Task: estimate the PBEsol+SOC result for D019 WCo3 (remark: other calculations of this phase find no net moment).
Answer: magnetic moment 0.86 μB/formula unit

Task: estimate the DFT (r2SCAN) result for LaCu2Ga8 (I4/mmm).
Answer: total magnetic moment 0.00 μB per formula unit

Task: estimate the DFT (r2SCAN) result for TmTaIr6 (P4/mmm) (remark: 4f moments left out).
Answer: net moment 0.00 μB/formula unit

Q: What does DFT (r2SCAN) give for Bi2ScO6 (P-62m)?
A: The total magnetic moment per formula unit is 0.00 μB.